{"compound": "tetragonal Ti5CuNi2", "space_group": "I4/mmm", "method": "r2SCAN", "unit cell volume [Å³]": 228.3, "number of atoms in the cell": 16, "volume per atom [Å³]": 14.27}
{"compound": "orthorhombic SrGaAs", "space_group": "Pnma", "method": "r²SCAN+rVV10", "conventional cell volume (12 atoms) [Å³]": 307.3}
{"compound": "AlIn2Ga3Sb6", "space_group": "P31m", "method": "PBEsol", "volume of the conventional unit cell [Å³]": 367.7, "number of formula units Z": 1}
{"compound": "D019 Ti3In", "method": "HSE03", "unit cell volume (8 atoms) [Å³]": 143.1}
{"compound": "monoclinic Mn2Fe2Co", "space_group": "Cm", "method": "PBEsol", "conventional cell volume (Z = 2) [Å³]": 103.9}
{"compound": "tetragonal ordered Mg0.4Zn0.6S", "space_group": "I-4m2", "method": "r2SCAN", "unit cell volume [Å³]": 415.6, "number of atoms in the cell": 20}
{"compound": "MgZr3Pt2AgAl2", "space_group": "Amm2", "method": "PET-OMat-S (machine-learned potential)", "cell volume (Z = 2) [Å³]": 335.0}
{"compound": "cubic In4N3P", "space_group": "P-43m", "method": "optB88-vdW", "unit-cell volume (Z = 1) [Å³]": 146.4}
{"compound": "hexagonal ZrTe", "space_group": "P6_3mc", "method": "rMS-RPBEl", "unit-cell volume (4 atoms) [Å³]": 112.0, "volume per atom [Å³]": 28.01}
{"compound": "monoclinic Sr2Ag3Al", "space_group": "Cm", "method": "r2SCAN", "unit cell volume (Z = 2) [Å³]": 304.2}
{"compound": "tetragonal Mg2MnPt3", "space_group": "P4/mmm", "method": "r2SCAN", "unit cell volume (Z = 1) [Å³]": 91.56}
{"compound": "tetragonal Sr2HfSnO6", "space_group": "I4/m", "method": "rSCAN", "unit cell volume (Z = 2) [Å³]": 267.8, "volume per atom [Å³]": 13.39}